Simulation summary

Formula & Space group & Case & Theory & Remark & Result \\
\hline
Sr$_{2}$PdGa$_{4}$Ge$_{3}$ & P$\bar{4}$m2 & - & r2SCAN & - & unscreened Drude plasma frequency ħω_p 3.80 eV; minimum unscreened ħω_p over polarizations 1.49 eV; energy of the lowest-lying plasmon 13.22 eV; Q$_{LSP}$ (−ε′/ε″) at 633 nm 0.08; fraction of incident sunlight absorbed by an opaque specimen 39 %; visible light transmittance of a 10 nm film 21 % \\
Na$_{2}$CdCl$_{4}$ & Pbam & electrons & HSE06 + spin-orbit coupling & - & S (900 K, doping 1e+18 cm⁻³) -525 μV/K; S (900 K, doping 1e+19 cm⁻³) -329 μV/K; S (900 K, doping 1e+20 cm⁻³) -149 μV/K \\
GaAlN$_{2}$ & P3m1 & at 9 GPa & PBEsol & without LO-TO splitting & highest-frequency Γ mode without LO–TO splitting 738 cm-1 \\
Ba3(BO3)As & P63/mmc & O on As's site, in the growth that favours it most & r2SCAN with HSE06 band edges & - & E$_{f}$(q = +1, E$_{F}$ = E$_{VBM}$) 0.42 eV; E$_{f}$(q = 0, E$_{F}$ = E$_{VBM}$) 1.68 eV; E$_{f}$(q = -1, E$_{F}$ = E$_{VBM}$) 3.68 eV \\